First-principles data

At the DFT-r2SCAN level, Ti5In3 (Cmmm) shows an E_hull of 26 meV atom⁻¹, a cohesive energy per atom of 4.04 eV/atom, an electronic density of states at the Fermi level N(E_F) of 0.56 per eV per atom, a Sommerfeld parameter γ from the bare DOS at E_F of 10.64 mJ/(mol K²) and a calculated density of 6.40 g/cm³.

At the DFT-r2SCAN level, monoclinic Co₂SnY₂ (C2/c) shows an E_hull of 136 meV atom⁻¹, a cohesive energy per atom of 4.56 eV/atom, an electronic density of states at the Fermi level N(E_F) of 0.45 per eV per atom, a Sommerfeld parameter γ from the bare DOS at E_F of 5.35 mJ/(mol K²), a calculated density of 6.79 g/cm³ and a formation energy E_f calculated with spin–orbit coupling (SOC) of -0.367 eV/atom.

According to DFT-r2SCAN, hexagonal GaInMg (P6̄2m) has an E_hull of 69 meV atom⁻¹, a cohesive energy per atom of 2.39 eV/atom, an electronic density of states at the Fermi level N(E_F) of 0.34 per eV per atom, a Sommerfeld parameter γ from the bare DOS at E_F of 2.40 mJ/(mol K²) and a calculated density of 5.40 g/cm³.

According to DFT-r2SCAN, tetragonal AuOScY₂ (P4/mmm) has an E_hull of 107 meV atom⁻¹, a cohesive energy per atom of 5.34 eV/atom, an electronic density of states at the Fermi level N(E_F) of 0.81 per eV per atom, a Sommerfeld parameter γ from the bare DOS at E_F of 9.55 mJ/(mol K²), a calculated density of 7.48 g/cm³ and a formation energy E_f calculated with spin–orbit coupling (SOC) of -1.652 eV/atom.

According to DFT-r2SCAN, Mg5PdAg6 (Immm) has an E_hull of 54 meV atom⁻¹, a cohesive energy per atom of 2.70 eV/atom, an electronic density of states at the Fermi level N(E_F) of 0.27 per eV per atom, a Sommerfeld parameter γ from the bare DOS at E_F of 7.7 mJ/(mol K²) and a calculated density of 6.91 g/cm³.

At the DFT-r2SCAN level, tetragonal CoPt₄Zn (P4/mmm) shows an E_hull of 17 meV atom⁻¹, a cohesive energy per atom of 5.11 eV/atom, an electronic density of states at the Fermi level N(E_F) of 0.59 per eV per atom, a Sommerfeld parameter γ from the bare DOS at E_F of 8.40 mJ/(mol K²), a calculated density of 17.56 g/cm³ and a formation energy E_f calculated with spin–orbit coupling (SOC) of -0.262 eV/atom.

According to DFT-r2SCAN, Cu8As2P (Immm) has an E_hull of 97 meV atom⁻¹, a cohesive energy per atom of 3.60 eV/atom, an electronic density of states at the Fermi level N(E_F) of 0.23 per eV per atom, a Sommerfeld parameter γ from the bare DOS at E_F of 5.9 mJ/(mol K²) and a calculated density of 7.86 g/cm³.

According to DFT-r2SCAN, tetragonal CoMn₃ (I4/mmm) has an E_hull of 71 meV atom⁻¹, a cohesive energy per atom of 3.70 eV/atom, an electronic density of states at the Fermi level N(E_F) of 0.45 per eV per atom, a Sommerfeld parameter γ from the bare DOS at E_F of 4.20 mJ/(mol K²) and a calculated density of 7.16 g/cm³.

According to DFT-r2SCAN, cubic AlFe₆Sc₁₂ (Im3̄) has an E_hull of 110 meV atom⁻¹, a cohesive energy per atom of 4.24 eV/atom, an electronic density of states at the Fermi level N(E_F) of 0.90 per eV per atom, a Sommerfeld parameter γ from the bare DOS at E_F of 40.1 mJ/(mol K²) and a calculated density of 4.02 g/cm³.

According to r²SCAN+U, monoclinic Ge₂O₇PuYb (C2) has an E_hull of 32 meV atom⁻¹, an electronic density of states at the Fermi level N(E_F) of 0.71 per eV per atom, a Sommerfeld parameter γ from the bare DOS at E_F of 18.4 mJ/(mol K²), a calculated density of 7.10 g/cm³ and a density of states at the Fermi level with spin-orbit coupling of 0.72 per eV per atom.

At the DFT-r2SCAN level, hexagonal AsCHfV (P6₃mc) shows an E_hull of 59 meV atom⁻¹, a cohesive energy per atom of 6.20 eV/atom, an electronic density of states at the Fermi level N(E_F) of 0.18 per eV per atom, a Sommerfeld parameter γ from the bare DOS at E_F of 1.68 mJ/(mol K²), a calculated density of 9.58 g/cm³ and a formation energy E_f calculated with spin–orbit coupling (SOC) of -0.826 eV/atom.

According to DFT-r2SCAN, monoclinic CaMg₃Pt (P2₁/m) has an E_hull of 70 meV atom⁻¹, a cohesive energy per atom of 3.06 eV/atom, an electronic density of states at the Fermi level N(E_F) of 0.44 per eV per atom, a Sommerfeld parameter γ from the bare DOS at E_F of 5.20 mJ/(mol K²), a calculated density of 4.45 g/cm³ and a formation energy E_f calculated with spin–orbit coupling (SOC) of -0.469 eV/atom.